Simulation summary

Crystal, Symmetry, System, Theory, Remark, Result
Mg3ZnO4, P-43m, interstitial O, r2SCAN with HSE06 band edges, further charges may be stable, "zero-phonon line for electron capture in charge state +1 3.65 eV; relaxation energy for electron capture in charge state +1 0.57 eV; average phonon energy for electron capture in charge state +1 75 meV; Eem (radiative e⁻ capture, initial charge +1) 3.07 eV"
orthorhombic Al2Mo3O12, -, substitutional Mg impurity at the Al site, r2SCAN with HSE06 band edges, -, "zero-phonon line for electron capture in charge state 0 4.20 eV; relaxation energy for electron capture in charge state 0 0.79 eV; average phonon energy for electron capture in charge state 0 81 meV; lower bound on the electron–phonon coupling strength (Huang–Rhys S) for electron capture at defect charge 0 9.8; classical activation energy for non-radiative electron capture by a centre of charge 0 3.64 eV; Eem (radiative e⁻ capture, initial charge 0) 3.40 eV"
zircon-type HoAsO4, -, As vacancy defect, r2SCAN with HSE06 band edges, -, zero-phonon line for hole capture in charge state 0 3.13 eV; Franck–Condon shift for hole capture at charge 0 2.14 eV; emission peak energy for radiative hole capture in charge state 0 0.99 eV; full width at half maximum of the emission band at 300 K for hole capture at charge 0 0.85 eV
ZnBr2, I41/acd, Mn on Zn's site, r2SCAN+rVV10 with HSE06 band edges, further charges may be stable, "zero-phonon line for electron capture in charge state +1 4.20 eV; relaxation energy for electron capture in charge state +1 0.42 eV; average phonon energy for electron capture in charge state +1 20 meV; Eem (radiative e⁻ capture, initial charge +1) 3.78 eV"
monoclinic Ge2SiO6, C2/c, "substitutional Cl impurity at the O site, Wyck. 8f, x/a = 0.25, y/b = 0.05, z/c = 0.71", r2SCAN with HSE06 band edges, -, zero-phonon line for hole capture in charge state -1 3.47 eV
Pb6B10O21, P-1, "Si on B's site, site 2i at 0.44 0.57 0.8", r2SCAN with HSE06 band edges, -, zero-phonon line for hole capture in charge state 0 3.31 eV; Franck–Condon shift for hole capture at charge 0 1.11 eV; mean phonon energy of the q → q + 1 hole-capture transition with q = 0 43 meV; classical hole capture barrier (q = 0) 1.08 eV; emission peak energy for radiative hole capture in charge state 0 2.19 eV; full width at half maximum of the emission band at 300 K for hole capture at charge 0 0.62 eV
rhombohedral Ba3(PO4)2, R-3m, "O vacancy defect, 18h site at (0.15, 0.85, 0.57)", r2SCAN with HSE06 band edges, further charges may be stable, "zero-phonon line for electron capture in charge state +2 3.71 eV; relaxation energy for electron capture in charge state +2 2.67 eV; average phonon energy for electron capture in charge state +2 20 meV; lower bound on the electron–phonon coupling strength (Huang–Rhys S) for electron capture at defect charge +2 134.0; classical activation energy for non-radiative electron capture by a centre of charge +2 0.10 eV; Eem (radiative e⁻ capture, initial charge +2) 1.04 eV"
tetragonal CsDyS4, P4/nbm, S vacancy defect, r2SCAN+rVV10 with HSE06 band edges, -, zero-phonon line for hole capture in charge state -1 1.54 eV; Franck–Condon shift for hole capture at charge -1 1.00 eV; mean phonon energy of the q → q + 1 hole-capture transition with q = -1 31 meV; Huang–Rhys factor (lower bound) for hole capture in the -1 charge state 32.3; classical hole capture barrier (q = -1) 0.07 eV